crystal	space group	system	theory	result	measured
Zn₃Al₂Te₆	R3, No. 146	-	HSE06 with spin-orbit coupling	Eg (HSE06+SOC) 2.26 eV; spin splitting at the top of the valence band with the HSE06 hybrid functional 8 meV; HSE06 spin-splitting energy ΔE at the CBM 18 meV; ΔE_valley (VBM, HSE06) 0.000 meV; HSE06 lowest direct band gap minus fundamental band gap, both including spin–orbit coupling 0.08 eV	-
ScGa3Al2	P-3m1	-	DFT-r2SCAN	⟨ε2^inter⟩ (λ = 800–2500 nm) 87.7; average C_abs/V of a small sphere in water (λ = 700–1350 nm) 2.2 μm² per μm³; average C_abs/V of a small sphere in water (λ = 400–700 nm) 7.6 μm² per μm³	-
La₂CCl	R3̄m, No. 166	-	DFT-r2SCAN	electrical resistivity due to phonon scattering at 300 K in the direction of highest conductivity, calculated with r²SCAN 34.44 μΩ·cm; ρ_max/ρ_min over crystal directions in r2SCAN 5; phonon-limited resistivity at 77 K from the Ziman formula (r2SCAN) 6.86 μΩ·cm; phonon-limited temperature coefficient of resistivity α (r2SCAN, 300 K) 0.38 % per K; Drude mean free time of electrons at 300 K from the r2SCAN functional 8.4 fs; plasma energy ħω_p (r2SCAN) 3.51 eV	-
LiEu₂CuSb₂	Pmma, No. 51	-	DFT-r2SCAN	net spin moment 2.33 Bohr magnetons per atom	-
YSc₂Ge	I4̄, No. 82	-	DFT-r2SCAN	ρ_calc 4.34 g/cm³; decomposition energy (negative if stable) 101 meV per atom; cohesive energy Ec 4.55 eV per atom; total DOS at the Fermi energy 0.70 per eV per atom	-
RbSrBi	P6̄m2, No. 187	-	DFT-r2SCAN	net spin moment 0.00 Bohr magnetons per atom	-
LiLaSe₂	R3̄m, No. 166	-	DFT-r2SCAN	ρ_calc 4.83 g/cm³; decomposition energy (negative if stable) 32 meV per atom; cohesive energy Ec 4.61 eV per atom	-
Al2PAs	P-4m2	+4.5% biaxial strain in the (001) plane, other dimensions held	RPBE	elastic strain energy 41.91 meV per atom; average of the two in-plane principal stresses (tension taken as positive) 6.032 GPa	-
ZrSnS₄	P2/m, No. 10	-	DFT-HSE06	calculated smallest direct band-gap energy Eg,dir 1.47 eV	-
tantalum pentoxide	Pmmm, No. 47	-	DFT-r2SCAN	ρ_calc 8.04 g/cm³; decomposition energy (negative if stable) 340 meV per atom; cohesive energy Ec 7.05 eV per atom	Ta2O5 (rhombic): cohesive energy 7.1745 eV per atom (0 K); Ta2O5 (β (orthorhombic)): density 8.18 g/cm³ (296 K)
zinc-blende cadmium selenide	F4̄3m, No. 216	-	DFT-PBEsol	harmonic average of the effective mass of holes over crystal directions 0.132 m0; shear modulus (VRH average) 15.39 GPa; Hill Young's modulus EH 41.97 GPa; C11 62.76 GPa; C12 45.27 GPa	CdSe (F-43m): Young's modulus 53 GPa (film, on GaSb (211)B substrate, nanoindentation); CdSe (P63mc): hole mass 0.6 m_e (density-of-states), shear modulus 15.3 GPa
Lu₆VSb₂	Cmcm, No. 63	-	DFT-r2SCAN	maximum on-site magnetic moment 2.94 μ_B; saturation magnetic polarisation Js 0.01 T; magnitude of the spin polarization at the Fermi level 4 %; energetic preference for ferromagnetism over the lowest-lying alternative ordering -189 meV per magnetic atom	-